Computed values

formula & space group & system & method & remark & result \\
\hline
trigonal HfSiC$_{2}$ & P3m1 & - & PBEsol & - & lowest zone-center optical phonon frequency (negative if imaginary) 160.9 cm⁻¹; relative permittivity ε$_{r}$ (electronic contribution, averaged over directions) 11.84; mean long-wavelength refractive index 3.442 \\
amorphous W$_{73}$Ni$_{27}$ & - & - & r2SCAN & a learned potential made the glass & mass density 16.897 g cm⁻³; mean coordination number 12.604; average bond length 2.772 Å; formation energy per atom (E$_{form}$) 0.295 eV atom⁻¹ \\
MnPd14Zn & Amm2 & - & r2SCAN & - & density of states at the Fermi level 1.06 per eV per atom \\
trigonal V$_{2}$Mo$_{3}$Cr$_{4}$(10$\bar{1}$0) surface & P$\bar{3}$m1 & 7.3 Å film & HSEsol & - & theoretical electronic band gap 0.00 eV \\
tetragonal Cr$_{2}$NiRu & P4/mmm & - & r2SCAN & - & plasma energy ħω_p 5.76 eV; Fermi velocity v$_{F}$ (rms) 3.76 ×10⁵ m/s; electrical resistivity times electron MFP 6.26 ×10⁻¹⁶ Ω m²; smallest principal plasma frequency 5.50 eV; largest principal plasma frequency 6.24 eV; resistivity–mean free path product along the best axis 5.33 ×10⁻¹⁶ Ω m² \\
trigonal RbSnInCl$_{6}$ & P312 & - & PBEsol & - & G$_{Hill}$ 3.67 GPa; aggregate Young's modulus Y (VRH) 10.08 GPa; elastic tensor component C$_{11}$ 24.94 GPa; elastic tensor component C$_{12}$ 19.58 GPa; elastic tensor component C$_{13}$ 9.60 GPa; elastic tensor component C$_{33}$ 11.27 GPa \\
BaMgTe2O7 & Ama2 & Cl on O's site, site 8c at 0.01 0.34 0.81 & r2SCAN with HSE06 band edges & - & emission bandwidth at 300 K for hole capture by a center of charge -1 0.59 eV \\
tetragonal SrMgZn(101) surface & P4/nmm & 7.9 Å film & r2SCAN+rVV10+SOC & - & surface energy 0.85 J/m2 \\
mottramite (PbCuVO$_{4}$(OH)) & - & - & r2SCAN+U & - & Pb 6s orbital occupancy per atom 1.9; Pb 6s-band center vs. VBM (occupied states) -5.16 eV; Pb 6p orbital occupancy per atom 0.8; Pb 6p-band center vs. VBM (occupied states) -3.28 eV; Cu 3d orbital occupancy per atom 9.2; Cu 3d-band center vs. VBM (occupied states) -3.28 eV \\
tetragonal Mg$_{5}$Pt$_{3}$(101) surface & I4/mcm & 9.4 Å film & r2SCAN & - & surface energy 1.11 J/m2 \\
orthorhombic MnGaAl & Amm2 & - & r2SCAN & - & magnetic moment per atom 0.00 μB per atom \\
monoclinic AgAlSe$_{2}$O$_{8}$ & C2/m & - & PBEsol & - & formation energy -1.08 eV atom⁻¹ \\
Ag6TcF12 & R-3 & - & r2SCAN & - & magnetic moment per atom 0.05 μB per atom \\
monoclinic FePdNi & C2/m & - & HISS & - & N(E) within ~0.2 eV of E$_{F}$ 0.324 states/eV per atom; spin polarization near E$_{F}$ -26.43 %; highest spin magnetic moment among all atomic sites 3.531 Bohr magnetons \\
Li5AuO4 & C2/m & - & HSE06 & - & theoretical electronic band gap 3.78 eV \\
tetragonal ZnGaAlSe$_{4}$ & I$\bar{4}$ & at 300 K & r2SCAN & - & lattice contribution to the thermal conductivity parallel to a 8.8 W m⁻¹ K⁻¹; LTC along the b-axis 8.8 W m⁻¹ K⁻¹; lattice thermal conductivity along [001] 11 W m⁻¹ K⁻¹ \\
tetragonal RhCu & P4/mmm & - & vdW-DF2 & - & N(E) within ~0.2 eV of E$_{F}$ 1.486 states/eV per atom; average Fermi velocity 3.008 10⁵ m/s; spin polarization near E$_{F}$ -38.24 %; highest spin magnetic moment among all atomic sites 0.665 Bohr magnetons \\
orthorhombic SiF$_{4}$ & Fdd2 & - & PBEsol+D3 & - & theoretical minimum direct band gap 7.595 eV \\
Al2SiO5 & Pnnm & holes & HSE06 with spin–orbit coupling & - & maximum power factor divided by relaxation time at 300 K 9.9 ×10¹⁰ W/(m K² s); maximum power factor divided by relaxation time at 600 K 18 ×10¹⁰ W/(m K² s); maximum power factor divided by relaxation time at 900 K 19 ×10¹⁰ W/(m K² s) \\
tetragonal CuGaCl$_{4}$ & P$\bar{4}$2c & n-type conduction & HSE06 with spin–orbit coupling & - & thermoelectric power at 300 K and a carrier density of 1e+18 cm⁻³ -403 uV/K; thermoelectric power at 300 K and a carrier density of 1e+19 cm⁻³ -212 uV/K; thermoelectric power at 300 K and a carrier density of 1e+20 cm⁻³ -68 uV/K \\
galena (PbS) & - & - & HSE06 with spin-orbit coupling & - & ΔE$_{g}$ (smallest vertical gap minus band gap, HSE06 with SOC) 0.00 eV \\
cubic Cu$_{6}$BeSnS$_{8}$ & F$\bar{4}$3m & - & r2SCAN & - & first-neighbor distance r(Be–S) 2.13 Å; first-neighbor distance r(Cu–S) 2.25 Å; first-neighbor distance r(Sn–S) 2.40 Å \\
Ba2Sr3InAl5 & P-6m2 & (0001) surface, ending in half a plane of Ba over Al and, on the other side, ending in half a plane of Ba over SrIn & r2SCAN & - & mean surface energy γ 0.58 J/m2; azimuthally averaged mean surface stress (tensile > 0) 0.6 N/m \\
tetragonal FePtSnO$_{6}$ & P4$_{2}$nm & - & HSE06 & - & magnitude of the largest Fe magnetic moment within atomic spheres 4.04 Bohr magnetons; magnitude of the largest Pt magnetic moment within atomic spheres 0.33 Bohr magnetons; magnitude of the largest O magnetic moment within atomic spheres 0.24 Bohr magnetons \\
trigonal LaCuZnP$_{2}$ & P3m1 & at 600 K & r2SCAN & - & median v$_{g}$ of heat-carrying phonons along the κ$_{max}$ direction 1.9 km/s; median τ$_{ph}$ (heat carriers, highest-κ direction) 5.0 ps \\
Y3InP & Pnma & - & r2SCAN+rVV10 & metallic, and in good metals electrons carry most of the heat & B/G 1.65; longitudinal wave speed c$_{L}$ 4.77 km/s; speed of sound (transverse waves) 2.76 km/s; v$_{m}$ 3.06 km/s; Debye characteristic temperature 305 K; κ$_{L}$,min 0.64 W m⁻¹ K⁻¹ \\
KHfCl14 & P1 & - & r2SCAN+rVV10 & - & energy above the convex hull 107 meV atom⁻¹; cohesion energy 2.63 eV atom⁻¹; ρ 2.50 g cm⁻³; formation enthalpy with spin-orbit coupling -1.002 eV atom⁻¹ \\
trigonal Cs$_{2}$PtHg & P$\bar{3}$m1 & - & r2SCAN & - & principal component of the electric field gradient at the cesium site 7.37 ×10²¹ V/m²; (V$_{xx}$ − V$_{yy}$)/V$_{zz}$ at the Cs site 0.00; absolute value of the nuclear quadrupole coupling constant of cesium 0.611 MHz; highest Cs NQR frequency 0.131 MHz \\
rhombohedral Ge$_{4}$Te$_{3}$Se & R3m & temperature: 900, bands: hse06, carriers: electrons, doping: 19 & perturbation theory (r2SCAN) & - & ε$_{∞}$ (AMSET input) 33.3 \\
Hf4AlSnN2 & P-6m2 & - & r2SCAN & - & Sn 5p orbital occupancy per atom 2.7; centre of gravity of the occupied Sn 5p states with respect to the Fermi energy -4.04 eV; N 2p orbital occupancy per atom 4.0; centre of gravity of the occupied N 2p states with respect to the Fermi energy -5.95 eV \\
monoclinic C$_{8}$H$_{12}$Cu$_{2}$O$_{8}$P$_{2}$(011) surface & P2$_{1}$/c & H (out of HO) termination above H (out of CH$_{2}$O$_{3}$), O, half a plane of H, 3 H, Cu, H, CHO$_{3}$ (out of CH$_{2}$O$_{3}$), O (out of HO) and CuC & r2SCAN+rVV10 & - & H surface-atom displacement along the outward normal, referenced to the slab center -0.96 Å \\
Bi2ScO4F & P4/mmm & - & HSE06 & - & theoretical smallest direct gap 2.69 eV; theoretical E$_{gap}$ with SO coupling 2.43 eV; theoretical minimum vertical band gap in the presence of SOC 2.51 eV \\